DFT results

[r2SCAN+U] Ni2CrF6 in P42/mnm: net magnetic moment μ = 0.00 μ_B/atom
[PBE+U] NiMn2F6 in R3: net magnetic moment μ = 0.22 μ_B/atom
[r²SCAN] Pt5P2 in C2/c: net magnetic moment μ = 0.00 μ_B/atom
[vdW-DF3-opt2] lead metagermanate in R-3: net magnetic moment μ = 0.00 μ_B/atom
[r²SCAN] lanthanum oxyselenide in P-3m1: net magnetic moment μ = 0.00 μ_B/atom
[r²SCAN] Zr2TiNS2 in P63/mmc: net magnetic moment μ = 0.00 μ_B/atom
[r²SCAN] LiAlSiS4 in I-4: net magnetic moment μ = 0.00 μ_B/atom
[r2SCAN+rVV10] NbNS in P3m1: net magnetic moment μ = 0.00 μ_B/atom
[r2SCAN+U] CoAl2F9 in P-3m1 (remark: the magnetic order is undecided): net magnetic moment μ = 0.00 μ_B/atom
[r²SCAN] CrMnGaC in P63mc: net magnetic moment μ = 0.00 μ_B/atom
[r²SCAN] CaBe2TeO6 in R-3: net magnetic moment μ = 0.00 μ_B/atom
[r²SCAN] SiB6S4 in P-3m1: net magnetic moment μ = 0.00 μ_B/atom
[r2SCAN+rVV10] ThRh3B in Pm-3m: net magnetic moment μ = 0.00 μ_B/atom
[r2SCAN+U] YFe(BO3)2 in R-3: net magnetic moment μ = 0.00 μ_B/atom
[PBE] NaAuTe in P63/mmc: net magnetic moment μ = 0.00 μ_B/atom
[r2SCAN+rVV10] Mg3Pt2 in P6/mmm: net magnetic moment μ = 0.00 μ_B/atom
[HSE06] KNaTiO3 in C2/c: net magnetic moment μ = 0.00 μ_B/atom
[r²SCAN] Ti2H in Pmmm (remark: the magnetic order is undecided): net magnetic moment μ = 0.00 μ_B/atom
[r2SCAN+U+rVV10] Mn7S2Cl10 in P2/m (remark: the magnetic order is undecided): net magnetic moment μ = 1.32 μ_B/atom
[r2SCAN+rVV10] Si2O3ClF in P3: net magnetic moment μ = 0.00 μ_B/atom
[r²SCAN] L12 PtCu3: net magnetic moment μ = 0.00 μ_B/atom
[PBE] ScMn6Ge6 in P6/mmm: net magnetic moment μ = 0.00 μ_B/atom
[PBE] LiCuGe2Te3 in R3m: net magnetic moment μ = 0.00 μ_B/atom
[r²SCAN] MgAl2ZrN4 in I-4: net magnetic moment μ = 0.00 μ_B/atom
[r²SCAN] LiPdH2 in R-3m: net magnetic moment μ = 0.00 μ_B/atom
[PBEsol] Pd5Hg4Sb in P4/mmm: net magnetic moment μ = 0.00 μ_B/atom
[HSE06] α-tin monoxide: net magnetic moment μ = 0.00 μ_B/atom
[r²SCAN] MgCuAs in F-43m: net magnetic moment μ = 0.00 μ_B/atom
[r²SCAN] SrNiAl4Si2 in P4/mmm: net magnetic moment μ = 0.00 μ_B/atom
[r²SCAN] 2H-barium nickelate in P63/mmc: net magnetic moment μ = 0.00 μ_B/atom
[PBE] CsMgBi in P4/nmm: net magnetic moment μ = 0.00 μ_B/atom
[r²SCAN] dolomite (calcium magnesium carbonate): net magnetic moment μ = 0.00 μ_B/atom